Calculations on rhombohedral Na3Cr3TiS8 (No. 166) with DFT (r2SCAN) yield a largest sphere-integrated spin magnetic moment of 2.74 μB.
With r²SCAN+rVV10, we obtain for tetragonal CoFeSe2 (No. 115) a largest sphere-integrated spin magnetic moment of 3.18 μB.
With DFT (r2SCAN), we obtain for tetragonal CrCo4Al5 (No. 123) a largest sphere-integrated spin magnetic moment of 3.22 μB.
With r²SCAN+U, we obtain for Mn3Sb(PO4)4 (Pm) a largest sphere-integrated spin magnetic moment of 4.20 μB.
Calculations on orthorhombic V12PdSn3 (No. 47) with DFT (r2SCAN) yield a largest sphere-integrated spin magnetic moment of 1.35 μB and an energy of the lowest competing magnetic order relative to the lowest altermagnetic order of -5.9 meV per magnetic atom.
Calculations on orthorhombic Ti4V3Co5 (No. 38) with DFT (r2SCAN) yield a largest sphere-integrated spin magnetic moment of 0.36 μB.
With DFT (r2SCAN), we obtain for La2CoAgC (P4/mmm) a largest sphere-integrated spin magnetic moment of 1.12 μB.
Calculations on monoclinic MnTeS4 (No. 10) with r²SCAN+rVV10 yield a largest sphere-integrated spin magnetic moment of 2.92 μB.
Calculations on monoclinic Li2CrOsO6 (No. 14) with DFT (r2SCAN) yield a largest sphere-integrated spin magnetic moment of 2.03 μB, an avg. spin splitting (VBM − 1 eV to VBM) of 0.038 eV, an avg. spin splitting (CBM to CBM + 1 eV) of 0.043 eV, a maximum current spin polarization of 18 % and an energy of the lowest competing magnetic order relative to the lowest altermagnetic order of 4.9 meV per magnetic atom.
Calculations on Zr6FeCu (I4/mmm) with DFT (r2SCAN) yield a largest sphere-integrated spin magnetic moment of 1.68 μB.
With r²SCAN+U, we obtain for monoclinic Sr2W3O10 (No. 12) a largest sphere-integrated spin magnetic moment of 0.39 μB.
With r²SCAN+U, we obtain for orthorhombic Sr2Pb2CuFeO6 (No. 26) a largest sphere-integrated spin magnetic moment of 3.86 μB, an avg. spin splitting (VBM − 1 eV to VBM) of 0.004 eV, an avg. spin splitting (CBM to CBM + 1 eV) of 0.010 eV and an energy of the lowest competing magnetic order relative to the lowest altermagnetic order of -2.2 meV per magnetic atom.
With r²SCAN+U, we obtain for triclinic BaCuP2O7 (No. 2) a largest sphere-integrated spin magnetic moment of 0.75 μB.
Calculations on WFeSi (Pnma) with DFT (r2SCAN) yield a largest sphere-integrated spin magnetic moment of 2.08 μB, an avg. spin splitting (VBM − 1 eV to VBM) of 0.078 eV, an avg. spin splitting (CBM to CBM + 1 eV) of 0.051 eV, a maximum current spin polarization of 11 % and an energy of the lowest competing magnetic order relative to the lowest altermagnetic order of 9.2 meV per magnetic atom.
With DFT (r2SCAN), we obtain for Ag2PdCr2S6 (C2/m) a largest sphere-integrated spin magnetic moment of 2.66 μB.
With DFT (r2SCAN), we obtain for monoclinic Sc8Ni2Ag (No. 12) a largest sphere-integrated spin magnetic moment of 0.43 μB.
With DFT (r2SCAN), we obtain for trigonal Y2Sc2C (No. 164) a largest sphere-integrated spin magnetic moment of 0.18 μB.
Calculations on monoclinic AgCo5Se8 (No. 8) with DFT (r2SCAN) yield a largest sphere-integrated spin magnetic moment of 1.64 μB.
With r²SCAN+rVV10, we obtain for monoclinic RbTiPo2 (No. 15) a largest sphere-integrated spin magnetic moment of 0.97 μB.
Calculations on CaLa4Zn (P4/mmm) with DFT (r2SCAN) yield a largest sphere-integrated spin magnetic moment of 0.09 μB.
With DFT (r2SCAN), we obtain for tetragonal Mo4Mn (No. 87) a largest sphere-integrated spin magnetic moment of 3.38 μB.
With r²SCAN+U+rVV10, we obtain for triclinic NiRh2F12 (No. 2) a largest sphere-integrated spin magnetic moment of 1.74 μB.
Calculations on cubic NbMn4Ga (No. 216) with DFT (r2SCAN) yield a largest sphere-integrated spin magnetic moment of 2.41 μB and an energy of the lowest competing magnetic order relative to the lowest altermagnetic order of -69 meV per magnetic atom.
Calculations on tetragonal UFeAs2 (No. 129) with DFT (r2SCAN) yield a largest sphere-integrated spin magnetic moment of 2.94 μB.